Computed values

1. GaAlNi2Fe4 [P-4m2]: GGA-PBEsol (remark: another spin order may be lower) total magnetic moment 9.40 μB/formula unit